Computed values

When CaZn5 in P6/mmm is calculated with r²SCAN, the thermal pressure slope ∂P<sub>th</sub>/∂T along a at room temperature is 4.4 MPa/K, the compressive thermal stress along b per unit temperature rise in a fixed cell at room temperature is 4.4 MPa/K and the c-axis thermal pressure coefficient at room temperature is 4.4 MPa/K.
We ran r²SCAN+U on hexagonal SrCo<sub>6</sub>O<sub>11</sub> in #194 and found that its thermal pressure slope ∂P<sub>th</sub>/∂T along a at room temperature is 3.9 MPa/K, its compressive thermal stress along b per unit temperature rise in a fixed cell at room temperature is 3.9 MPa/K and its c-axis thermal pressure coefficient at room temperature is 4.7 MPa/K.
We ran r²SCAN on hexagonal perovskite Ba<sub>5</sub>Ta<sub>4</sub>O<sub>15</sub> and found that its thermal pressure slope ∂P<sub>th</sub>/∂T along a at room temperature is 4.2 MPa/K, its compressive thermal stress along b per unit temperature rise in a fixed cell at room temperature is 4.2 MPa/K and its c-axis thermal pressure coefficient at room temperature is 3.7 MPa/K.
When titanium silicon carbide MAX phase is calculated with r²SCAN, the thermal pressure slope ∂P<sub>th</sub>/∂T along a at room temperature is 3.9 MPa/K, the compressive thermal stress along b per unit temperature rise in a fixed cell at room temperature is 3.9 MPa/K and the c-axis thermal pressure coefficient at room temperature is 4.2 MPa/K.
When tetragonal zinc orthostannate in #91 is calculated with r²SCAN, the thermal pressure slope ∂P<sub>th</sub>/∂T along a at room temperature is 3.4 MPa/K, the compressive thermal stress along b per unit temperature rise in a fixed cell at room temperature is 3.4 MPa/K and the c-axis thermal pressure coefficient at room temperature is 3.4 MPa/K.